Calculated properties

| Compound | Space group | Functional | Density ρ [g/cc] | ΔE vs. competing phases [meV/atom] | Atomization energy per atom [eV/atom] | DOS at the Fermi level [per eV per atom] |
|---|---|---|---|---|---|---|
| BaRh2Ge2 | #14 | DFT-r2SCAN | 7.44 | 17 | 4.94 | 0.35 |